crystal	space group	case	method	remark	result
In$_3$AgAs$_2$S$_2$	No. 115	-	r²SCAN with spin–orbit coupling	-	valence spin splitting 2 meV; valence spin splitting coefficient α 0.43 eV Å; conduction spin splitting 2 meV; conduction spin splitting coefficient α 0.48 eV Å
HgSbAs	No. 156	-	RPA@r²SCAN	doubtful: it includes the strain energy of another functional's geometry	formation energy 0.09 eV/atom
Sc2GeO5	C2/c	-	r²SCAN	-	shear modulus 58 GPa; Young's modulus 151 GPa
SnO	No. 29	holes	HSE06 with spin–orbit coupling	-	highest power factor over relaxation time (300 K) 7.5 ×10¹⁰ W/(m K² s); highest power factor over relaxation time (600 K) 19 ×10¹⁰ W/(m K² s); highest power factor over relaxation time (900 K) 32 ×10¹⁰ W/(m K² s)
LiAgMgBr4	Imma	-	r²SCAN+rVV10 shifted to the HSE06 gap	-	refractive index at 589 nm (along a) 1.90; refractive index at 589 nm (along b) 1.92; refractive index at 589 nm (along c) 1.91
Ge$_3$O$_4$	No. 135	point defect N$_{O}$, site 8h at 0.1 0.62 0	HSE	further charges may be stable	transition level above valence band (0/-1) 0.60 eV; transition level below conduction band (0/-1) 2.58 eV
Zr4AsTe5	C2/m	-	r²SCAN+rVV10	-	shear modulus 36 GPa; Young's modulus 90 GPa
Ni$_6$SnFe	No. 123	-	r²SCAN	-	density of states within about 0.4 eV of the Fermi level 0.602 states/eV per atom; spin polarisation near the Fermi level -37.17 %; largest spin moment on one atom 3.211 μB